Calculated properties

- KB3O5 (potassium triborate) [P2_1/c, #14]: rev-vdW-DF2 conventional cell volume (108 atoms) 1301 Å³, volume per atom 12.05 Å³
- cubic lithium bismuthide: r²SCAN unit cell volume 301.0 Å³, number of atoms in the cell 16
- Cl3I2Nb [C222_1, #20]: r²SCAN+rVV10 volume of the conventional unit cell 728.9 Å³, number of atoms in the cell 24
- BiSbSe4 [C2/m]: r²SCAN+rVV10 conventional cell volume (24 atoms) 663.6 Å³
- Hf3NTi [Amm2, #38]: r²SCAN+rVV10+SOC volume of the unit cell 173.9 Å³, number of formula units Z 2
- CaSn2Se2S [Amm2]: mBEEF conventional cell volume (24 atoms) 633.3 Å³
- K3P (potassium phosphide) [P6_3/mmc, #194]: r²SCAN volume of the conventional unit cell (8 atoms) 280.1 Å³
- K2Li4O6U [P-3m1, #164]: HSE06 conventional cell volume (13 atoms) 177.1 Å³